NaCa2EuF8 (I4/mmm) by r2SCAN shifted to the HSE06 gap -> refractive index at long wavelengths 1.43, electronic permittivity 2.05, refractive index at 589 nm 1.44, birefringence at long wavelengths 0.005, birefringence at 589 nm 0.005, Abbe number 120
BiThNTe2 (P4/nmm) by r2SCAN+rVV10 shifted to the HSE06 gap -> refractive index at long wavelengths 4.67, electronic permittivity 21.8, refractive index at 589 nm 2.70, birefringence at long wavelengths 1.575, birefringence at 589 nm 1.841, onset of direct absorption at 1 per μm 0.87 eV
Y(SeO3)F (P21/m) by r2SCAN shifted to the HSE06 gap -> refractive index at long wavelengths 1.69, electronic permittivity 2.87, refractive index at 589 nm 1.72, birefringence at long wavelengths 0.182, birefringence at 589 nm 0.196, Abbe number 44
CoRe2O8 (P-3m1) by r2SCAN+U+rVV10 shifted to the HSE06 gap -> refractive index at long wavelengths 2.00, electronic permittivity 4.01, refractive index at 589 nm 2.07, birefringence at long wavelengths 0.016, birefringence at 589 nm 0.024, Abbe number 22
Ba3Ga2SnO8 (P-3m1) by r2SCAN shifted to the HSE06 gap -> refractive index at long wavelengths 1.90, electronic permittivity 3.60, refractive index at 589 nm 1.93, birefringence at long wavelengths 0.075, birefringence at 589 nm 0.080, Abbe number 35
CsLi2I3 (P-4m2) by r2SCAN shifted to the HSE06 gap + spin-orbit coupling -> refractive index at long wavelengths 1.82, electronic permittivity 3.31, refractive index at 589 nm 1.86, birefringence at long wavelengths 0.000, birefringence at 589 nm 0.000, Abbe number 27
Mo3SeBr7 (P3m1) by r2SCAN+U+rVV10 shifted to the HSE06 gap -> refractive index at long wavelengths 2.25, electronic permittivity 5.08, refractive index at 589 nm 2.40, birefringence at long wavelengths 0.109, birefringence at 589 nm 0.135, onset of direct absorption at 1 per μm 2.73 eV
CsCdMoF6 (Imma) by r2SCAN+U shifted to the HSE06 gap -> refractive index at long wavelengths 1.53, electronic permittivity 2.35, refractive index at 589 nm 1.55, birefringence at long wavelengths 0.010, birefringence at 589 nm 0.011, Abbe number 55
Rb10O3Br4 (I4/mmm) by r2SCAN+rVV10 shifted to the HSE06 gap -> refractive index at long wavelengths 1.65, electronic permittivity 2.72, refractive index at 589 nm 1.68, birefringence at long wavelengths 0.020, birefringence at 589 nm 0.055, onset of direct absorption at 1 per μm 1.85 eV
triclinic K2Mo4O13 by r2SCAN shifted to the HSE06 gap -> refractive index at long wavelengths 2.03, electronic permittivity 4.12, refractive index at 589 nm 2.09, birefringence at long wavelengths 0.042, birefringence at 589 nm 0.046, Abbe number 24
Li5TiCl8 (Cmmm) by r2SCAN+U shifted to the HSE06 gap -> refractive index at long wavelengths 1.75, electronic permittivity 3.07, refractive index at 589 nm 1.78, birefringence at long wavelengths 0.030, birefringence at 589 nm 0.035, Abbe number 35
Ba2CuTeS5 (Cmc21) by r2SCAN+rVV10 shifted to the HSE06 gap -> refractive index at long wavelengths 3.13, electronic permittivity 9.80, refractive index at 589 nm 2.70, birefringence at long wavelengths 1.176, birefringence at 589 nm 0.436, onset of direct absorption at 1 per μm 1.36 eV
K3NpO4(OH)2·2H2O (P21/c) by r2SCAN shifted to the HSE06 gap -> refractive index at long wavelengths 1.69, electronic permittivity 2.84, refractive index at 589 nm 1.71, birefringence at long wavelengths 0.155, birefringence at 589 nm 0.170, Abbe number 34
NaSrInF6 (P-31c) by r2SCAN shifted to the HSE06 gap -> refractive index at long wavelengths 1.41, electronic permittivity 1.98, refractive index at 589 nm 1.41, birefringence at long wavelengths 0.008, birefringence at 589 nm 0.009, Abbe number 89
SrYAgBr6 (P-31c) by r2SCAN+rVV10 shifted to the HSE06 gap -> refractive index at long wavelengths 1.85, electronic permittivity 3.43, refractive index at 589 nm 1.89, birefringence at long wavelengths 0.011, birefringence at 589 nm 0.012, Abbe number 30
Tl4ThTe4 (C2/m) by r2SCAN shifted to the HSE06 gap + spin-orbit coupling -> refractive index at long wavelengths 3.36, electronic permittivity 11.3, refractive index at 589 nm 4.58, birefringence at long wavelengths 0.051, birefringence at 589 nm 0.103, onset of direct absorption at 1 per μm 1.37 eV
Ba6Lu2W3O18 (R-3m) by r2SCAN shifted to the HSE06 gap -> refractive index at long wavelengths 2.09, electronic permittivity 4.39, refractive index at 589 nm 2.15, birefringence at long wavelengths 0.045, birefringence at 589 nm 0.048, Abbe number 28
CaAgCl3 (C2/m) by r2SCAN+rVV10 shifted to the HSE06 gap -> refractive index at long wavelengths 1.77, electronic permittivity 3.13, refractive index at 589 nm 1.80, birefringence at long wavelengths 0.028, birefringence at 589 nm 0.029, Abbe number 37
K4ScPu3S8 (R-3m) by r2SCAN+rVV10 shifted to the HSE06 gap -> refractive index at long wavelengths 2.27, electronic permittivity 5.14, refractive index at 589 nm 2.64, birefringence at long wavelengths 0.275, birefringence at 589 nm 0.622, onset of direct absorption at 1 per μm 2.14 eV
Ca3Bi2Te6 (R-3m) by r2SCAN shifted to the HSE06 gap + spin-orbit coupling -> refractive index at long wavelengths 4.09, electronic permittivity 16.7, refractive index at 589 nm 4.07, birefringence at long wavelengths 0.901, birefringence at 589 nm 0.251, onset of direct absorption at 1 per μm 0.33 eV
SrGeIrO6 (P-31c) by r2SCAN shifted to the HSE06 gap -> refractive index at long wavelengths 2.33, electronic permittivity 5.43, refractive index at 589 nm 3.03, birefringence at long wavelengths 0.363, birefringence at 589 nm 1.637, onset of direct absorption at 1 per μm 1.86 eV
FeBe4Si (F-43m) by r2SCAN shifted to the HSE06 gap -> refractive index at long wavelengths 4.58, electronic permittivity 20.9, refractive index at 589 nm 4.92, onset of direct absorption at 1 per μm 1.44 eV, calculated onset above band gap 0.17 eV, onset of direct absorption at 10 per μm 1.50 eV
TlPb8O4Br9 (P4/n) by r2SCAN shifted to the HSE06 gap + spin-orbit coupling -> refractive index at long wavelengths 2.29, electronic permittivity 5.25, refractive index at 589 nm 2.43, birefringence at long wavelengths 0.034, birefringence at 589 nm 0.045, Abbe number 12
RbKAu2S2 (Amm2) by r2SCAN+rVV10 shifted to the HSE06 gap -> refractive index at long wavelengths 2.18, electronic permittivity 4.76, refractive index at 589 nm 2.29, birefringence at long wavelengths 0.388, birefringence at 589 nm 0.461, Abbe number 14